Simulation summary

C₆Nb₃Ta₂Ti in Pm was studied in r2SCAN meta-GGA, where its volume of the conventional unit cell equals 132.6 Å³ and its number of formula units Z equals 1.

Within r2SCAN meta-GGA, Ba₈O₂₃Ta₃V₃ in R3m is found to have a volume of the conventional unit cell (hexagonal axes, 111 atoms) of 1634 Å³.

Within Stillinger-Weber (force field), Hg₆SSe₅ in P3m1 is found to have a volume of the conventional unit cell of 331.2 Å³, a number of atoms in the cell of 12 and a volume per atom of 27.60 Å³.

Within MS2, rock-salt TaC in Fm-3m is found to have a volume of the conventional unit cell of 87.96 Å³ and a number of formula units Z of 4.